First-principles data

Calculations on PdBa3Si5 [#189] (spin-orbit: if heavy) with phonons alone in r²SCAN, at 300 K yield a phonon-limited electrical resistivity at 300 K of 146.34 μΩ·cm and a r2SCAN electron mean free path at 300 K, including any spin-orbit correction of 3.8 nm.
With the Boltzmann equation for a metal (on r²SCAN's electron-phonon coupling, with PBEsol's spin-orbit correction), we obtain for HfMg2N2 [#164] (spin-orbit: if heavy) a phonon-limited electrical resistivity at 300 K of 10.89 μΩ·cm, a phonon-limited resistivity at 300 K along the most conductive direction (r2SCAN, with any spin-orbit correction) of 7.73 μΩ·cm, a resistivity anisotropy ρ_max/ρ_min (r2SCAN, with any spin-orbit correction) of 7.82, a r2SCAN electron mean free path at 300 K, including any spin-orbit correction of 23.6 nm, a r2SCAN Drude scattering time τ of electrons at 300 K, including any SOC correction of 27.7 fs and a r2SCAN square-wire resistivity ρ (w = 8 nm, T = 300 K, any SOC correction included) of 19.4 μΩ·cm.